DFT results

triclinic CsSbH<sub>2</sub>Cl<sub>8</sub> [P-1, triclinic] / r2SCAN+rVV10 / occupied H 1s band centre relative to the VBM -4.76 eV / occupation n_3p per Cl atom 5.4 / occupied Cl 3p band centre relative to the VBM -1.42 eV
non-crystalline (Ga<sub>2</sub>O<sub>3</sub>)<sub>0.351</sub>(GeO<sub>2</sub>)<sub>0.378</sub>(WO<sub>3</sub>)<sub>0.27</sub> / r2SCAN+rVV10 (remark: a learned potential made the glass; the cells have voids; this method failed its lab check; its conductivities tend to be low) / thermal conductivity at 100 K from Allen-Feldman theory 0.338 W m⁻¹ K⁻¹ / thermal conductivity at 150 K from Allen-Feldman theory 0.432 W m⁻¹ K⁻¹ / thermal conductivity at 200 K from Allen-Feldman theory 0.492 W m⁻¹ K⁻¹ / thermal conductivity at 250 K from Allen-Feldman theory 0.534 W m⁻¹ K⁻¹ / thermal conductivity at 400 K from Allen-Feldman theory 0.604 W m⁻¹ K⁻¹ / thermal conductivity at 500 K from Allen-Feldman theory 0.628 W m⁻¹ K⁻¹
trigonal SrRuIrO<sub>6</sub> [P312, trigonal] / r2SCAN / highest lattice vibrational frequency 658 cm^-1 / average phonon wavenumber 355 cm^-1 / T<sub>D</sub> derived from the average phonon frequency 680 K / maximum phonon gap 93 cm^-1 / E<sub>ZPE</sub> 65.9 meV/atom / isochoric specific heat capacity (298 K) 0.359 J g⁻¹ K⁻¹
Ba3Pd2Ag2Zn4 [P-3m1] / r2SCAN / average atomic basin volume of barium from Bader analysis 28.5 Å³ / average atomic basin volume of palladium from Bader analysis 30.4 Å³ / average atomic basin volume of silver from Bader analysis 28.8 Å³ / average atomic basin volume of zinc from Bader analysis 21.8 Å³
Sr2In7Sn [P-4m2] / r2SCAN / average atomic basin volume of strontium from Bader analysis 23.4 Å³ / average atomic basin volume of indium from Bader analysis 31.0 Å³ / average atomic basin volume of tin from Bader analysis 33.5 Å³
film of La<sub>2</sub>O<sub>3</sub>(0001) [P-3m1] on MgMoO<sub>4</sub>(110) [C2/m] / r2SCAN+rVV10 with HSE06 band edges / ΔE<sub>v</sub> (La<sub>2</sub>O<sub>3</sub> relative to MgMoO<sub>4</sub>) 1.40 eV / ΔE<sub>c</sub> (La<sub>2</sub>O<sub>3</sub> relative to MgMoO<sub>4</sub>) 1.56 eV
tetragonal AgPdF<sub>4</sub> [I4/mcm, tetragonal] / HSE06 / size of the largest magnetic moment inside any palladium atomic sphere 0.61 μ_B
MoAu5 [P2/m], -0.8% biaxial strain in the (001) plane / SevenNet-l3i5 (machine-learned potential) / strain energy 0.307 meV/atom / mean in-plane normal stress in the tension-positive convention -0.356 GPa
monoclinic GdP<sub>5</sub> [P2<sub>1</sub>/m, monoclinic], (100) slab, terminated by half a layer of Gd over 3 P, 2 P, 2 P, 3 P, 2 Gd and 3 P / r2SCAN / outward displacement of the outermost Gd atoms relative to the slab centre -1.38 Å
hexagonal Au<sub>5</sub>Ag [P-62m, hexagonal], under +2.25% shear between [0001] and [11-20] / PET-OMAD-S (machine-learned potential) / minimum optical phonon frequency ω<sub>min</sub> at the Γ point (imaginary modes negative) 43.98 cm^-1
monoclinic Cs<sub>3</sub>AcU<sub>2</sub>Se<sub>6</sub> [C2/m, monoclinic] / r2SCAN+rVV10 / m*<sub>h</sub>,b 5.1 mₑ / effective mass of holes in the a direction 5.3 mₑ
inverse spinel NiFe<sub>2</sub>O<sub>4</sub> [Imma, orthorhombic] / r2SCAN+U and HSE06 / highest polar LO phonon frequency 707 cm^-1
orthorhombic AlTiSiO<sub>5</sub> [Pnma, orthorhombic] / r2SCAN+U / net spin moment 0.00 Bohr magnetons per atom
SrZrO3 [Pnma], interstitial H / r2SCAN with HSE06 band edges / (+1/-1) defect level above the top of the valence band 4.10 eV / (+1/-1) defect level below the bottom of the conduction band 1.22 eV
non-crystalline Ge<sub>23</sub>As<sub>27</sub>Te<sub>36</sub>Se<sub>14</sub> / r2SCAN (remark: a learned potential made the glass) / zero-frequency dielectric constant 17.519
monoclinic La<sub>3</sub>SbAsN [P2<sub>1</sub>/m, monoclinic], 121Sb Mössbauer effect / r2SCAN+rVV10 / Sb Mössbauer isomer shift with respect to InSb 1.04 mm/s / Sb quadrupole interaction eQV_zz -4.93 mm/s / antimony electric field gradient (V<sub>zz</sub>) 11.2 ×10²¹ V/m² / (V<sub>xx</sub> − V<sub>yy</sub>)/V<sub>zz</sub> at the Sb site 0.15